Calculations on electrons in Sr2AuP in P21/m with r2SCAN + SOC (remark: The undoped crystal's own electrons and holes change the coefficient by 10 μV/K or more up to 10¹⁸ per cm³ at 900 K, and the second set's often at heavier doping and lower temperature too. Those values hang on the gap, and on giving electrons and holes the same relaxation time. r2SCAN usually makes a gap too narrow. HSE06 gives these bands a gap of 1.18 eV) yield a highest power factor normalised by the relaxation time at 300 K of 8.1 ×10¹⁰ W/(m K² s), a highest power factor normalised by the relaxation time at 600 K of 23 ×10¹⁰ W/(m K² s) and a highest power factor normalised by the relaxation time at 900 K of 43 ×10¹⁰ W/(m K² s).
Calculations on holes in the valence band of monoclinic Ag2SiTe3 in Cc with r2SCAN + SOC (remark: The undoped crystal's own electrons and holes change the coefficient by 10 μV/K or more up to 10¹⁸ per cm³ at 600 K and up to 10¹⁹ at 900 K, and the second set's often at heavier doping and lower temperature too. Those values hang on the gap, and on giving electrons and holes the same relaxation time. r2SCAN usually makes a gap too narrow. HSE06 gives these bands a gap of 0.94 eV) yield a (PF/τ)_max (300 K, abs(S) ≥ 100 μV/K) of 7.5 ×10¹⁰ W/(m K² s).